Calculated properties

Calculations on NiGa2O4 (space group Imma) with r²SCAN+U yield an electron mass (along b) of 0.32 m_e, an electron mass (along a) of 0.36 m_e and an electron mass (along c) of 0.39 m_e.
Calculations on electron carriers in GeRuS (space group No. 31) with r²SCAN + spin-orbit coupling (remark: The undoped crystal's own electrons and holes change the coefficient by 10 μV/K or more up to 10¹⁸ per cm³ at 600 K and up to 10¹⁹ at 900 K, and the second set's often at heavier doping and lower temperature too. Those values hang on the gap, and on giving electrons and holes the same relaxation time. r2SCAN usually makes a gap too narrow. HSE06 gives these bands a gap of 1.34 eV) yield a highest power factor over relaxation time (300 K) of 13 ×10¹⁰ W/(m K² s), a highest power factor over relaxation time (600 K) of 38 ×10¹⁰ W/(m K² s) and a highest power factor over relaxation time (900 K) of 61 ×10¹⁰ W/(m K² s).
With DFT-r2SCAN, we obtain for ScHf<sub>2</sub>Co (space group No. 63) a mean Bader basin volume (Sc) of 13.1 Å³, a mean Bader basin volume (Hf) of 20.7 Å³ and a mean Bader basin volume (Co) of 23.7 Å³.
With DFT-r2SCAN, we obtain for Ca<sub>5</sub>Al<sub>2</sub>P<sub>6</sub> (space group No. 55) a bulk over shear modulus of 1.42, a longitudinal sound speed of 6.90 km/s, a transverse sound speed of 4.16 km/s, a mean sound speed of 4.60 km/s, a Debye temperature of 489 K and a minimum lattice thermal conductivity of 1.1 W/(m K).